When F on Te's site in α-As2Te3 [C2/m] (site 4i at 0.28 0 0.34) is calculated with DD-RSH-CAM, the charge-state transition level (1+/1-) referenced to the VBM is 0.45 eV and the charge-state transition level (1+/1-) under the CBM is 0.17 eV.
When MgCu5 [P-62m] is calculated with r²SCAN, the shear modulus μ is 42.5 GPa, the modulus of elasticity is 113 GPa, the Poisson coefficient is 0.34, the ρ_calc is 7.59 g/cm³, the hydrostatic bulk modulus is 113 GPa and the universal elastic anisotropy index is 0.31.
We ran r²SCAN on Ca2LaGeS4Cl3 [Cmc21, orthorhombic] and found that its electron effective mass is 0.81 m_e.
When a (10-11)-oriented CsNiF3 surface [R-3m, rhombohedral] (top layer Cs, then F, from the bulk band edges) is calculated with r²SCAN+U, the CBM depth below vacuum is 1.5 eV.